[HSE06 with spin–orbit coupling] LaAuO (P4/nmm), holes: Seebeck coefficient α for a doping density of 1e+18/cm³ at 900 K = -140 μV K⁻¹, Seebeck coefficient α for a doping density of 1e+19/cm³ at 900 K = -79 μV K⁻¹, Seebeck coefficient α for a doping density of 1e+20/cm³ at 900 K = 225 μV K⁻¹, Seebeck coefficient α for a doping density of 1e+21/cm³ at 900 K = 155 μV K⁻¹
[DFT (r2SCAN)] CoS₈V₃ (P6₃mc): mean net atomic charge of Co from Bader analysis = 0.79 e, mean net atomic charge of V from Bader analysis = 1.59 e, mean net atomic charge of S from Bader analysis = -0.70 e
[DFT-PBEsol] tetragonal O₄TiZn₂, silver substitutional on zinc (6-fold site), 1 in every 8 substituted (remark: doubtful: the moment doesn't fit the electron count, so bands are partly filled on this k-mesh): net spin magnetisation per cell = 0.616 μB, largest local spin magnetic moment μ_spin = 0.262 μB
[r²SCAN+U] defect antifluorite CoLi₆O₄: antiferromagnetic-to-paramagnetic transition temperature = 2.8 K, mean-field ordering temperature = 4.0 K, Weiss constant θ = -3.7 K, total magnon bandwidth W_mag = 0.69 meV, spin-wave velocity along the fastest direction = 0.34 km/s
[DFT (r2SCAN)] Al₃Dy₂Fe₁₄ (R-3m) (remark: 4f moments left out): largest local moment = 2.80 μB, μ_0M = 1.48 T, magnitude of the spin polarization at the Fermi level = 58 %, E(lowest non-FM order) − E(FM) = 38 meV per magnetic atom
[r²SCAN+rVV10] TiN(100)/CdZnTe₂(112) [zincblende (110)] junction: shortest film–substrate distance = 2.90 angstrom, interface dipole = -1.72 eV
[DFT (r2SCAN)] CuMg₂Si (Amm2): electronic DOS at the Fermi energy = 0.29 per eV per atom
[DFT (r2SCAN)] La₂Pd (Pnma): L* value = 81, a* = 1, CIE 1976 b* coordinate = 8, CIELAB chroma C* = 9